Simulation summary

F-43m AlSb(110) covered by Im-3m V(110)
functional: r²SCAN+rVV10
remark: this method failed a lab check: work of separation
ideal work of separation: 2.50 J/m^2

HfCrAl6 in P4/mmm, #123
functional: r²SCAN
D(E) averaged from about 0.2 eV below to about 0.2 eV above EF: 0.307 states/eV per atom
spin polarization around the Fermi energy: -31.66 %
largest local magnetic moment (spin contribution): 2.976 μ_B

La6SiSe2S3 in C2/m, #12
functional: r²SCAN+rVV10
volume-normalized absorption cross section of a small nanosphere in water (400–700 nm): 23 μm²/μm³
volume-normalized absorption cross section of a small nanosphere in water (700–1350 nm): 19 μm²/μm³

ZnHgSe2 in P-4m2
functional: HSE06
calculated Eg: 0.9 eV

InTaCl6 in R-3m, #166
functional: r²SCAN+rVV10
electric field gradient (EFG) Vzz at indium nuclei: -1.19 ×10²¹ V/m²
EFG asymmetry (In): 0.01
In quadrupolar coupling constant CQ (absolute value): 22.2 MHz
highest NQR transition frequency for In: 3.70 MHz
electric field gradient (EFG) Vzz at tantalum nuclei: -1.09 ×10²¹ V/m²
EFG asymmetry (Ta): 0.01

K3Al2As3 in P2_1/m, #11, V_K defect, site 2e at 0.36 0.25 0.93
functional: r²SCAN+rVV10 with HSE06 band edges
remark: further charges may be stable
(0/-) defect level above the top of the valence band: 0.19 eV
(0/-) defect level below the bottom of the conduction band: 1.90 eV

BaZnCoF6 in C2/c, #15
functional: r²SCAN+U
F 2p PDOS per atom integrated over occupied states: 5.8
F 2p-band center vs. VBM (occupied states): -3.83 eV

MoSi2-type Zr2Pd in I4/mmm, #139
functional: r²SCAN
lowest zone-center optical phonon frequency (negative if imaginary): 116.0 cm⁻¹
phonon resistivity ρph perpendicular to c at T = 300 K: 19.08 uOhm cm
phonon contribution to the c-axis resistivity at 300 K: 22.47 uOhm cm
λep: 0.406
mean free path le of conduction electrons at 300 K: 7.737 nm

K3Ca2NpO6 in C2/m, #12
functional: r²SCAN
conduction-band effective mass: 12.00 m0

BiAsS3 in Pnma, #62, (001) face, outermost layer S, subsurface Bi, from the bulk band edges
functional: HSE06
surface electron affinity (EA): 4.4 eV

CuSb6O8(SO4)2 in P-1, #2, (010) face, outermost layer 2 O, subsurface Sb, from the bulk band edges
functional: r²SCAN+rVV10
valence band maximum below the vacuum level: 6.9 eV

Li3PS3 in R3m, #160
functional: DD-r²SCANH
calculated Eg: 4.0 eV

Al2TiS4 in Pnma, #62
functional: HSE06+D3
heat of formation: -1.3 eV per atom

2H-AlN, Zr_Al-Zr_Al pair
functional: HSE06
(2+/+) defect level above the top of the valence band: 3.46 eV
(2+/+) defect level below the bottom of the conduction band: 2.14 eV
(+/0) defect level above the top of the valence band: 4.05 eV
(+/0) defect level below the bottom of the conduction band: 1.55 eV
(0/-) defect level above the top of the valence band: 4.78 eV
(0/-) defect level below the bottom of the conduction band: 0.82 eV

melilite-type Sm2Be2GeO7
functional: r²SCAN shifted to the HSE06 gap
real part of the refractive index at 589 nm with the electric field perpendicular to c: 1.88
real part of the refractive index for E ∥ c at 589 nm: 1.85

CaSnS3 in Pnma, #62
functional: HSE06+D3
calculated Eg: 1.5 eV
experiment: CaSnS3 (orthorhombic, Pnma): band gap 1.72 eV (film)

Al(OH)2At·2H2O in C2/c
functional: r²SCAN+rVV10
At 6p PDOS per atom integrated over occupied states: 5.5
At 6p-band center vs. VBM (occupied states): -0.48 eV

Cs2Li2VTe4 in C222, #21
functional: HSE06
calculated minimum direct energy gap: 1.21 eV

Cd5Hg3Se4Te4 in R3m, #160
functional: MACE-MPA-0 (machine-learned potential)
lowest zone-center optical phonon frequency (negative if imaginary): 13.13 cm⁻¹

LaYSn2O7 in Imma, (011) surface
functional: r²SCAN
specific surface energy: 1.3 J/m^2

TiNbWZn in P4mm, #99
functional: r²SCAN
bulk modulus: 167 GPa

HfFe6Ga6 in Immm, #71, (101) face, outermost layer Ga, subsurface Ga and 4 Fe and, on the other side, outermost layer HfFe2Ga2, subsurface Ga
functional: r²SCAN
γ_avg: 1.80 J/m^2
mean tensile surface stress τ (in-plane average): 1.0 N/m

Pd3In2Sb2 in P21/c
functional: r²SCAN
electric field gradient (EFG) Vzz at indium nuclei: 14.0 ×10²¹ V/m²
EFG asymmetry (In): 0.25
In quadrupolar coupling constant CQ (absolute value): 261 MHz
highest NQR transition frequency for In: 43.3 MHz
electric field gradient (EFG) Vzz at antimony nuclei: 20.7 ×10²¹ V/m²
EFG asymmetry (Sb): 0.12

Th2Ga in I4/mcm
functional: r²SCAN
remark: metallic, and in good metals electrons carry most of the heat
bulk modulus divided by modulus of rigidity: 2.23
longitudinal speed of sound: 3.31 km/s
vt: 1.75 km/s
mean sound velocity vm: 1.96 km/s
Debye temperature (ΘD): 193 K
minimum lattice contribution to the thermal conductivity: 0.41 W m-1 K-1

Ba2MnScSe5 in Cmc21
functional: r²SCAN+rVV10
heat of formation: -1.8 eV per atom

Pm-3m SrTl(110) on P2_1/c SrNb2O6(010)
functional: r²SCAN+rVV10 with HSE06 band edges
remark: this method failed a lab check: a barrier's change between two metals on one substrate
Ec − EF at the interface: 0.252 eV
EF − Ev at the interface: 4.26 eV

CsKMgF4 in I4mm
functional: r²SCAN
ab-plane hole mass: 1.8 m0
hole effective mass along [001]: 33 m0

La5N4F in Immm
functional: r²SCAN
bare conduction-electron plasma energy Ep: 3.89 eV
smallest principal Drude plasma energy ħω_p: 3.02 eV
energy of the lowest-lying plasmon: 1.66 eV
transparency window width above the plasmon energy: 0.31 eV
solar absorptance αs (opaque): 55 %
fraction of daylight transmitted by a 10-nm-thick film: 84 %

Y8ZnAl2 in C2/m, #12
functional: r²SCAN+SOC
remark: doubtful: it includes the strain energy of another functional's geometry
heat of formation: -0.2 eV per atom

C14H8Cl3N3O5Pb in P-1
functional: r²SCAN+rVV10
electric field gradient (EFG) Vzz at lead nuclei: -17.5 ×10²¹ V/m²
EFG asymmetry (Pb): 0.35

As_(Ge,Si) at the NiSi0.5Ge0.5(10-1)/Si0.5Ge0.5(111) interface, 1.88×10¹⁴ per cm²
functional: r²SCAN
remark: an idealized interface; this method failed its lab check
ΔE (substituting for Si in bulk Si0.5Ge0.5, relative to the main interface site): 1.19 eV
ΔE (substituting for Ge in bulk Si0.5Ge0.5, relative to the main interface site): 1.11 eV
ΔE (replacing Ge in Si0.5Ge0.5 atomic layer 6, with respect to the main interface site): 1.06 eV
relative energy (substituting for Si in atomic layer 3 of Si0.5Ge0.5, vs. main interface site): 0.96 eV
site energy w.r.t. the main interface site (substituting for Ge, 1st Si0.5Ge0.5 atomic layer): 0.58 eV
site energy w.r.t. the main interface site (substituting for Ge, 1st NiSi0.5Ge0.5 atomic layer): 0.00 eV

Ti4MoAl in P3m1, #156
functional: r²SCAN
net spin moment: 0.6 μ_B/atom